{"formula": "Sr4HfTi3O12", "sg": "Cmmm", "case": "electrons", "xc": "HSE06+SOC", "Seebeck coefficient at 900 K (doping 1e+18 per cm³) [μV/K]": -640, "Seebeck coefficient at 900 K (doping 1e+19 per cm³) [μV/K]": -442, "Seebeck coefficient at 900 K (doping 1e+20 per cm³) [μV/K]": -248, "Seebeck coefficient at 900 K (doping 1e+21 per cm³) [μV/K]": -111}
{"formula": "FrV(SO4)2", "sg": "P-3, trigonal", "xc": "r²SCAN+U", "energy above hull [meV/atom]": 0.0, "density [g/cm³]": 4.08, "formation energy with spin-orbit coupling [eV/atom]": -1.970}
{"formula": "Y2Pd3CuGe4", "sg": "P-4m2, tetragonal", "xc": "DFT (r2SCAN)", "elastic constant (C11) [GPa]": 164, "elastic constant (C12) [GPa]": 81.4, "elastic constant (C13) [GPa]": 113, "elastic constant (C33) [GPa]": 155, "elastic constant (C44) [GPa]": 35.6, "elastic constant (C66) [GPa]": 35.6}
{"formula": "Pb4S3Se", "sg": "I4/mmm, tetragonal", "xc": "DFT (LDA)", "remark": "doubtful: it includes the strain energy of another functional's geometry", "formation energy [eV per atom]": -0.59}
{"formula": "Sc10Ge4N3", "sg": "I4/mmm, tetragonal", "xc": "DFT (r2SCAN)", "states at the Fermi level [per eV per atom]": 0.61}
{"formula": "Ag3Sn4", "sg": "R-3m, rhombohedral", "xc": "DFT (r2SCAN)", "lowest optical phonon at the zone centre (negative if imaginary) [cm⁻¹]": 39.91}
{"formula": "Ce2AgO2Se2", "sg": "P-4m2, tetragonal", "xc": "DFT (r2SCAN)", "site moments (Ce) [μB]": 0.54, "site moments (Se) [μB]": -0.04}
{"formula": "CaSc2O4", "sg": "Cmcm, orthorhombic", "case": "Gd on the Ca site (GdCa)", "xc": "r²SCAN with HSE06 band edges", "remark": "further charges may be stable; Its formation energy is below zero at every Fermi level, so either the crystal takes up this defect in bulk, or a competing phase that would limit it isn't listed, or that is only the error of Gd's chemical potential", "unpaired electrons outside 4f shells (charge +1)": 0.00, "unpaired electrons outside 4f shells (charge 0)": 1}
{"formula": "LaCuSbS", "sg": "R-3m", "xc": "DFT (r2SCAN)", "volume [Å³ per atom]": 25.4}
{"formula": "Ti0.45Ni0.32Ta0.23 metallic glass", "xc": "DFT (r2SCAN)", "remark": "a learned potential made the glass", "density [g/cm³]": 8.970, "mean coordination": 12.523, "mean bond length [Å]": 2.795, "formation energy [eV/atom]": -0.121}
{"formula": "Cu2SiSe4", "sg": "I-42m, tetragonal", "xc": "BEEF-vdW", "remark": "doubtful: it includes the strain energy of another functional's geometry", "formation energy [eV per atom]": -0.20}
{"formula": "Y4IrAg3", "sg": "R-3m, rhombohedral", "xc": "DFT (r2SCAN)", "electrons per atom (filled shells, Y 4d)": 2.1, "band centre from the Fermi level (filled shells, Y 4d) [eV]": -2.13, "electrons per atom (filled shells, Ir 5d)": 8.1, "band centre from the Fermi level (filled shells, Ir 5d) [eV]": -2.53, "electrons per atom (filled shells, Ag 4d)": 9.7, "band centre from the Fermi level (filled shells, Ag 4d) [eV]": -5.28}
{"formula": "Mg5SeTe4", "sg": "I-4m2, tetragonal", "case": "ε_biax = -1% in the (001) plane", "xc": "DFT-PBEsol", "lowest optical phonon at the zone centre (negative if imaginary) [cm⁻¹]": 36.13, "mean electronic relative permittivity": 5.492, "long-wavelength refractive index (mean over directions)": 2.344, "birefringence (extraordinary less ordinary index)": 0.006}
{"formula": "NaCl-type ThGe (100) with an orthorhombic titanium digermanide (010) overlayer", "xc": "r²SCAN+rVV10", "work of separation [J/m²]": 2.02, "shortest distance across [Å]": 2.38, "contact potential [eV]": 0.73}
{"formula": "Sn6H16O4P2", "sg": "P-1", "case": "-0.75% biaxial strain in the (100) plane", "xc": "DFT (r2SCAN)", "hole mass (harmonic mean over directions) [m_e]": 1.369}
{"formula": "Pm-3m LaPd3(100) on I-42d MgGeAs2(001)", "xc": "r²SCAN+rVV10 with HSE06 band edges", "remark": "this method failed a lab check: a barrier's change between two metals on one substrate", "electron barrier [eV]": 1.00, "hole barrier [eV]": 0.51}